Calculations on WC-type tantalum mononitride (+0.75% axial strain in the [1-100] direction) with GGA-PBEsol yield an a of 2.939 Å, a unit-cell edge length c of 2.868 Å, a crystal density of 15.16 g/cm3, a mean nearest-neighbour (NN) spacing of 2.216 Å, a min. Ta–1NN distance of 2.216 Å and a longest center-to-vertex distance in the Ta coordination polyhedron of 2.224 Å. In experiments on unstrained TaN (B_h, P-6m2), a = 2.936, c = 2.885 Å. In experiments on unstrained TaN (hexagonal, P-62m), the density is 14.36 g/cm³ (theoretical (X-ray) density).